{"compound": "Mg2BiSe3F", "space_group": "P-1", "method": "PET-MAD, harmonic, on a structure that the potential relaxed and DFT didn't", "lowest optical phonon at Γ (negative if imaginary) by a learned potential [cm⁻¹]": 11, "highest phonon at Γ without the LO shift by a learned potential [cm⁻¹]": 539, "lowest phonon among the waves that double the cell (negative if imaginary) by a learned potential [cm⁻¹]": -62, "most imaginary phonon (negative, or 0 if there is none) by a learned potential [cm⁻¹]": -62, "top of the phonon spectrum by a learned potential [cm⁻¹]": 539}
{"compound": "CuIrZr2", "space_group": "Fm-3m", "method": "DFT-r2SCAN", "electrons per atom (filled shells, Zr 4d)": 3.1, "band centre from the Fermi level (filled shells, Zr 4d) [eV]": -2.76, "electrons per atom (filled shells, Ir 5d)": 7.9, "band centre from the Fermi level (filled shells, Ir 5d) [eV]": -3.51, "electrons per atom (filled shells, Cu 3d)": 9.7, "band centre from the Fermi level (filled shells, Cu 3d) [eV]": -3.41}
{"compound": "Mo0.75Nb0.25Pt", "space_group": "Pmma", "system": "configurationally random alloy", "method": "DFT-r2SCAN", "mixing energy [meV/atom]": -11.2, "interaction parameter [eV per shared site]": -0.119, "net spin moment [μB/atom]": 0.00, "density [g/cm³]": 15.67, "volume above Vegard's law [%]": -0.2}
{"compound": "Ga3Rh2Hf3", "space_group": "P-62m", "method": "DFT-r2SCAN", "formation energy [eV/atom]": -0.71}
{"compound": "LaPd3Si", "space_group": "P4mm", "method": "DFT-r2SCAN", "nearest neighbours (Pd–Si) [Å]": 2.35, "nearest neighbours (La–Pd) [Å]": 3.08}
{"compound": "InTe", "space_group": "R3m", "method": "r²SCAN+rVV10", "nearest neighbours (In–In) [Å]": 2.78, "nearest neighbours (In–Te) [Å]": 2.85}
{"compound": "tetragonal scheelite bismuth vanadate", "space_group": "I41/a", "system": "interstitial vanadium", "method": "r²SCAN with HSE06 band edges", "remark": "further charges may be stable", "transition level above valence band (+1/0) [eV]": 2.63, "transition level above valence band (0/-1) [eV]": 2.67, "transition level below conduction band (0/-1) [eV]": 0.62}
{"compound": "ScGdO3", "space_group": "Ia-3", "system": "configurationally random alloy", "method": "DFT-r2SCAN", "mean sizes of spin moments in atomic spheres (Gd) [μB]": 6.83}
{"compound": "osmium/gallium phosphide (110) contact", "method": "DFT-r2SCAN", "interface energy [J/m²]": 1.56}
{"compound": "tetragonal scheelite lutetium niobate", "system": "+2.4% biaxial strain in the (001) plane", "method": "HSE06+BSE", "remark": "doubtful", "binding energy of the lowest direct exciton [eV]": 0.866, "energy of the lowest bright exciton [eV]": 4.798, "refractive index at 589 nm with excitons": 2.212}
{"compound": "Al2Ga5Sc5", "space_group": "C2/m", "method": "DFT-r2SCAN", "plasma frequency [eV]": 2.88, "rms Fermi velocity [×10⁵ m/s]": 3.60, "resistivity times mean free path [×10⁻¹⁶ Ω m²]": 22.9, "lowest plasma frequency [eV]": 2.55, "highest plasma frequency [eV]": 3.33, "resistivity times mean free path along best axis [×10⁻¹⁶ Ω m²]": 16.9}
{"compound": "lanthanum oxide (La2O3)", "space_group": "R-3c", "system": "at 300 K", "method": "DFT-r2SCAN", "lattice thermal conductivity within one 100 nm grain (a) [W/(m K)]": 3.8, "lattice thermal conductivity within one 100 nm grain (b) [W/(m K)]": 3.8, "lattice thermal conductivity within one 100 nm grain (c) [W/(m K)]": 2.9}